DFT results

cubic Ba2NbO6Zn [#225] was studied in r2SCAN, where its mean Ba Bader volume equals 21.3 Å^3, its mean Zn Bader volume equals 8.4 Å^3, its mean Nb Bader volume equals 8.8 Å^3 and its mean O Bader volume equals 12.7 Å^3.
CeTl2Sn [P4/mmm] was studied in r2SCAN, where its unscreened Drude plasma frequency ħω_p equals 4.94 eV, its minimum unscreened ħω_p over polarizations equals 4.69 eV, its lowest plasmon energy equals 11.45 eV, its Q_LSP (−ε′/ε″) at 633 nm equals 0.70, its fraction of incident sunlight absorbed by an opaque specimen equals 29 % and its luminous transmittance T_lum for a 10 nm thin film equals 22 %.
Within r2SCAN, orthorhombic GeRuS [#31] is found to have a powder SHG coefficient of 171 pm/V, a largest nonlinear optical coefficient d with fundamental and second harmonic polarised in the same direction of 355 pm/V and a Miller's ratio of 0.033 pm/V.
Within r2SCAN+U, orthorhombic CuFeO6Pb2Sr2 [#26] is found to have an EFG Vzz (Cu) of -10.9 ×10²¹ V/m², a η of the EFG at Cu of 0.15, a magnitude of the Cu quadrupole coupling constant of 57.9 MHz, a highest ν_NQR(Cu) of 29.1 MHz, an EFG Vzz (Fe) of 10.7 ×10²¹ V/m² and a η of the EFG at Fe of 0.06.